First-principles data

According to r²SCAN, ordered Cd₀.₂Hg₀.₄Zn₀.₄Te (R3m, rhombohedral) has a unit-cell volume (hexagonal axes) of 977.7 Å³ and a number of atoms in the cell of 30. At the HSE06+D3 level, 3R-zirconium dichloride shows a unit-cell volume (hexagonal axes, Z = 3) of 183.1 Å³. According to GGA-PBEsol, Bi16FeSn15O56 (C2/m) has a volume of the conventional unit cell of 2399 Å³ and a number of formula units Z of 2. According to MACE-MPA-0 (machine-learned potential), CHfOZr (R3m, rhombohedral) has a cell volume V (hexagonal axes) of 149.6 Å³, a number of formula units Z of 3 and a volume per atom of 12.46 Å³. According to GGA-PBE, Mn2PtPd (Pmmm) has a conventional cell volume of 58.82 Å³ and a number of atoms in the cell of 4. At the MACE-MPA-0 (machine-learned potential) level, Cu₃Ge₂Ir₄ (P-3m1, trigonal) shows a conventional cell volume (9 atoms) of 121.9 Å³ and a volume per atom of 13.55 Å³. According to r²SCAN, Co₂Fe₈Ge (C2/m, monoclinic) has a volume of the conventional unit cell (22 atoms) of 256.1 Å³. According to GFN1-xTB (tight binding), ScTi3C4 (Cmmm) has a volume of the conventional unit cell of 160.4 Å³ and a number of formula units Z of 2.